Computed values

| compound | space group | theory | result |
|---|---|---|---|
| BSe | C2/m | HSE06+D3 | unit cell volume 378.2 Å³; number of formula units Z 12 |
| Cd2PSb3Sn2 | C2 | SOGGA | unit cell volume 500.7 Å³; number of formula units Z 2 |
| Ga6InSb7 | R3 | MACE-MPA-0+D3(BJ) (machine-learned potential) | unit cell volume (hexagonal axes, 42 atoms) 1239 Å³ |
| Cs2H6NaSc | Fm-3m | GGA-PBEsol | unit cell volume 698.4 Å³; number of formula units Z 4 |
| monteponite (CdO) | - | r²SCAN | unit cell volume (Z = 4) 105.3 Å³ |
| ZrTiVN | P-6m2 | PET-OMAD-S (machine-learned potential) | unit cell volume (Z = 2) 111.8 Å³ |
| B1 CNb | - | r²SCAN+rVV10 | unit cell volume 89.60 Å³; number of formula units Z 4 |
| EuS3Te | R3c | r²SCAN+rVV10 | unit cell volume (hexagonal axes) 834.0 Å³; number of atoms in the cell 30 |
| B2SiV5 T2 phase | - | r²SCAN | unit cell volume 354.1 Å³; number of formula units Z 4; volume per atom 11.07 Å³ |
| Fr2Rb3H5 | C2/m | r²SCAN+rVV10 | unit cell volume (Z = 2) 584.6 Å³ |
| Ca3In2Rh | C2/c | r²SCAN | unit cell volume (24 atoms) 648.2 Å³; volume per atom 27.01 Å³ |
| InPdTh | P-62m | r²SCAN | unit cell volume 210.0 Å³; number of atoms in the cell 9 |
| O2SeSnV4 | P-6m2 | r²SCAN | unit cell volume 104.8 Å³; number of formula units Z 1; volume per atom 13.09 Å³ |
| Hf2N6ScTi3 | C2/m | r²SCAN | unit cell volume (Z = 2) 252.2 Å³; volume per atom 10.51 Å³ |
| Al5B2P7 | R3m | HSE | unit cell volume (hexagonal axes) 752.3 Å³; number of formula units Z 3 |
| BiGdO8V2 | I-4m2 | r²SCAN | unit cell volume (24 atoms) 337.0 Å³; volume per atom 14.04 Å³ |